DFT-HSE06 run on SrCeGd11Cu3O24 (P1) (remark: the magnetic order is undecided) finished: net magnetic moment μ = 0.2 μ_B/atom
r2SCAN+U run on h-MnScO3 finished: α_a (300 K) = 7.9 ×10⁻⁶ K⁻¹, linear thermal expansion coefficient α_b at room temperature = 7.9 ×10⁻⁶ K⁻¹, linear thermal expansion coefficient along the c axis at room temperature = 6.1 ×10⁻⁶ K⁻¹
DFT-r2SCAN run on TmNi4Au (F-43m) finished: bulk modulus B = 168 GPa
r2SCAN+rVV10 with HSE06 band edges run on film of cubic Tl2PtCl6(110) on cubic SiC2N4(110) finished: barrier height for holes going from Tl2PtCl6 to SiC2N4 = -0.06 eV, barrier height for electrons going from SiC2N4 to Tl2PtCl6 = -3.06 eV
DFT-HSE06 run on K2Cd2W2Te4I3Cl3 (R3) finished: calculated minimum direct band gap = 1.28 eV
DFT-r2SCAN run on Pd3AgSe (Pa-3) finished: bulk modulus B = 125 GPa
GFN1-xTB (tight binding) run on GaAl3As2PSb (Pm), +0.5% equibiaxial strain in (001) (remark: without LO-TO splitting) finished: highest optical phonon frequency at Γ = 403 cm^-1
r2SCAN+SOC run on tetragonal magnesium cobalt hydride (remark: The undoped crystal's own electrons and holes change the coefficient by 10 μV/K or more up to 10¹⁹ per cm³ at 600 K and up to 10²⁰ at 900 K, and the second set's often at heavier doping and lower temperature too. Those values, of which some even have their sign reversed, hang on the gap, and on giving electrons and holes the same relaxation time. r2SCAN usually makes a gap too narrow. HSE06 gives these bands a gap of 1.32 eV) finished: intrinsic a-axis conductivity per unit relaxation time (σ_a/τ) at room temperature = 0.0013 ×10¹⁸ per Ω m s, intrinsic a-axis conductivity per unit relaxation time (σ_a/τ) at T = 600 K = 0.16 ×10¹⁸ per Ω m s, intrinsic a-axis conductivity per unit relaxation time (σ_a/τ) at T = 900 K = 1.0 ×10¹⁸ per Ω m s, intrinsic σ/τ along c at room temperature = 0.0023 ×10¹⁸ per Ω m s, intrinsic σ/τ along c at 600 K = 0.26 ×10¹⁸ per Ω m s, intrinsic σ/τ along c at 900 K = 1.5 ×10¹⁸ per Ω m s
DFT-r2SCAN run on BaNi2Cu3 (P6/mmm) finished: atomic volume = 16 Å^3/atom
DFT-r2SCAN run on LiCe2HO3 (Immm) finished: energy above the convex hull = 1 meV per atom, crystal binding energy relative to isolated atoms = 5.66 eV/atom, calculated density = 6.70 g cm⁻³
DFT-r2SCAN run on Mn2Co2IrPtAl2 (P-4m2) finished: nearest-neighbour Co–Al distance = 2.55 angstrom, nearest-neighbour Mn–Co distance = 2.55 angstrom, nearest-neighbour Mn–Ir distance = 2.55 angstrom, nearest-neighbour Pt–Al distance = 2.57 angstrom
r2SCAN+rVV10 with HSE06 band edges run on C2/c Li3TaO4(001) on Pm-3m RbMnF3(100) finished: barrier height for holes going from Li3TaO4 to RbMnF3 = -0.930 eV, barrier height for electrons going from RbMnF3 to Li3TaO4 = -0.259 eV